DFT results

orthorhombic TlPO<sub>2</sub>F<sub>2</sub> (Cmcm); r2SCAN+rVV10; energy above the convex hull: 38 meV per atom; cohesive energy: 4.53 eV per atom; volumetric mass density: 5.23 g cm⁻³; formation energy E<sub>f</sub> calculated with spin–orbit coupling (SOC): -2.263 eV per atom
monoclinic RbAgCoBr<sub>4</sub> (P2<sub>1</sub>/m); r2SCAN+U+rVV10; volume: 29.9 Å³/atom
monoclinic ZnIn<sub>2</sub>Te<sub>2</sub>Se<sub>2</sub> (C2), at a temperature of 600 K; r2SCAN+rVV10; median mean free path (MFP) of heat-conducting phonons: 31 nm; median heat-carrier speed: 1.6 km/s; median relaxation time of heat-carrying phonons: 17 ps
trigonal Sc<sub>3</sub>Mg<sub>2</sub>Al (P-3m1); r2SCAN meta-GGA; calculated bandgap energy: 0.00 eV
orthorhombic Ca<sub>2</sub>Pt<sub>3</sub>Ge<sub>5</sub> (Ibam); r2SCAN meta-GGA; resistivity–mean free path product along the worst axis: 24.5 ×10⁻¹⁶ Ω m²
orthorhombic MgTe<sub>2</sub> (Pnnm); r2SCAN with spin–orbit coupling; valence-band spin splitting Δ<sub>v</sub>: 0.00 meV; linear-in-k valence-band spin-splitting parameter: 0.00 eV Å; conduction band spin-splitting energy: 0.00 meV; coefficient α of the linear-in-k spin splitting in the conduction band: 0.00 eV Å
triclinic AuSb<sub>2</sub>F<sub>12</sub> (P-1), (100) facet, F termination above 2 F; r2SCAN+rVV10; E<sub>surf</sub>: 0.18 J/m²
Li4Mg2PbSn (P-4m2); r2SCAN meta-GGA; volume: 19.8 Å³/atom
hexagonal Mo<sub>3</sub>Ru<sub>2</sub>Ni (P-6m2); PET-OMat-S (machine-learned potential); volume: 14.4 Å³/atom
triclinic KTiBr<sub>4</sub> (P-1); r2SCAN+U+rVV10; total magnetic moment per atom: 0.00 μB per atom
tetragonal AgHg<sub>2</sub>InS<sub>4</sub> (I-42m), under uniaxial strain of +3% in the [001] direction, other dimensions fixed; r2SCAN meta-GGA; lowest optical-branch frequency at the BZ center (negative for an imaginary mode): 27.18 cm-1
triclinic KLi<sub>4</sub>NbO<sub>5</sub> (P-1), F substituting for O (F<sub>O</sub>), Wyckoff 2i, at 0.47 0.16 0.78 in direct coordinates; r2SCAN with HSE06 band edges (remark: further charges may be stable); PL band width W(300 K) for hole capture by the 0 state: 0.72 eV
cubic W<sub>6</sub>Mn<sub>6</sub>C (Fd-3m); r2SCAN meta-GGA; DOS at E<sub>F</sub> with SOC: 0.63 per eV per atom; cohesion energy calculated with SO coupling: 5.52 eV per atom
monoclinic Na<sub>2</sub>CO<sub>3</sub> (P2<sub>1</sub>/m); HSE06+BSE; lowest direct exciton binding energy: 3.094 eV; refractive index n at 589 nm with electron-hole interaction: 1.606 [experimental value: Na2CO3 (C2/m): refractive index 1.535 (powder)]
rhombohedral CePa<sub>2</sub>O<sub>7</sub> (R-3m); r2SCAN+rVV10; rigidity modulus: 73 GPa; modulus of elasticity in tension: 195 GPa
orthorhombic Cr<sub>3</sub>Mn (Immm); r2SCAN meta-GGA; NN Cr–Cr separation: 2.60 Å; nearest-neighbour Cr–Mn distance: 2.61 Å
hexagonal BiIn<sub>2</sub>GaO<sub>5</sub> (P-6m2); r2SCAN meta-GGA; smallest eigenvalue of the plasma frequency tensor: 1.01 eV; ratio of the second-largest to the largest principal plasma energy: 1; solar absorptivity of a planar surface: 50 %; daylight transmittance at a film thickness of 10 nm: 76 %; plasmonic quality factor −ε<sub>1</sub>/ε<sub>2</sub> at 633 nm: 0.00; reflectance R at λ = 633 nm: 47 %
tetragonal Ba<sub>2</sub>Sr<sub>2</sub>Bi<sub>2</sub>O (I4/mmm); HSE06 hybrid DFT (remark: doubtful: the cell and its end members may not have kept one structure); ΔH<sub>mix</sub> relative to Ba<sub>4</sub>Bi<sub>2</sub>O (I4/mmm) and Sr<sub>4</sub>Bi<sub>2</sub>O (I4/mmm): 83.47 meV per atom
triclinic VOF<sub>2</sub> (P1); r2SCAN+U; energy above the convex hull: 26 meV per atom; volumetric mass density: 3.49 g cm⁻³ [experimental value: VOF2 (phase not stated): density 3.396 g/cm³ (293 K, pycnometry)]
melt-quenched amorphous Mo<sub>72</sub>Ti<sub>16</sub>Si<sub>12</sub> (at.%); r2SCAN meta-GGA (remark: a learned potential made the glass); specific mass: 8.45 g cm⁻³
rhombohedral TeSe<sub>2</sub>O<sub>6</sub> (R3); r2SCAN+rVV10 (remark: has imaginary modes); most negative vibrational frequency of the lattice: -155 cm-1; maximum phonon frequency: 813 cm-1
triclinic IrBiSb (P-1), neutral antisite Ir on the Sb sublattice (Ir<sub>Sb</sub>), 36-atom supercell; HSE06 hybrid DFT; calculated max. energy gap near E<sub>F</sub>: 0.370 eV; calculated highest occupied to lowest unoccupied eigenvalue gap: 0.370 eV
PtSe2 (R-3m); r2SCAN+rVV10; electron DOS mass m<sub>de</sub>: 1.3 m₀; N<sub>c</sub> at 300 K: 3.8e+19 per cm³; energy separation to the next conduction band: 0.67 eV; valence-band hole effective mass: 0.78 m₀; m<sub>dh</sub>*: 1.8 m₀; effective density of states in the valence band at 300 K: 6e+19 per cm³
LaFeO<sub>3</sub> (100) on a Li<sub>2</sub>S (110) substrate; r2SCAN+rVV10; work of separation: 1.41 J/m²; shortest film–substrate distance: 1.92 Å; potential step due to the interface dipole: -0.588 eV
tetragonal SrPd<sub>2</sub>Ge<sub>2</sub> (I4/mmm); r2SCAN meta-GGA; electron-phonon coupling strength: 0.76; proportion of the total e-ph coupling strength λ carried by the three lowest-lying branches: 55 %; critical temperature for superconductivity: 3.2 K; anisotropic superconducting transition temperature: 3.4 K; T<sub>c</sub>^McMillan: 3.6 K; T<sub>c</sub>^AD: 3.7 K [experimental value: superconducting temperature 3.12 K (ThCr2Si2 type, polycrystal, onset, magnetic susceptibility)]
LaInSe2 (Pmn21); r2SCAN meta-GGA; harmonic average of the effective mass of holes over crystal directions: 0.320 m₀
RuPdIn2 intermetallic (P4/mmm); r2SCAN meta-GGA; ε″ (interband, 0.5 eV): 12; ε″ (interband, 0.75 eV): 11; ε″ (interband, 1 eV): 17; ε″ (interband, 1.25 eV): 24; ε″ (interband, 1.5 eV): 23; ε″ (interband, 2 eV): 12
orthorhombic MgPb<sub>2</sub>S<sub>3</sub> (Immm); HSE06 hybrid DFT; volume: 23.7 Å³/atom
D1a MoNi<sub>4</sub>, +1.5% (001) biaxial strain; revTPSS; DOS within ~0.2 eV of E<sub>F</sub>: 1.007 states/eV per atom
monoclinic Cs<sub>2</sub>BiSbN<sub>2</sub> (Cm); TM (remark: doubtful: it includes the strain energy of another functional's geometry); ΔH<sub>mix</sub> relative to CsBiN (C2/m) and CsSbN (C2/m): -2.626 meV per atom
monoclinic Sr<sub>4</sub>PbTe<sub>3</sub>Se<sub>2</sub> (Cm); DFT (PBEsol); maximum phonon frequency at Γ (simulation cell): 150.5 cm-1; ΔH<sub>mix</sub> relative to Sr<sub>4</sub>PbSe<sub>5</sub> (I4/m) and Sr<sub>4</sub>PbTe<sub>5</sub> (I4/m): 17.25 meV per atom; harmonic average of the effective mass of holes over crystal directions: 0.267 m₀
orthorhombic LuAl<sub>2</sub>GaN<sub>4</sub> (Cmmm); mTASK; calculated minimum direct energy gap: 3.451 eV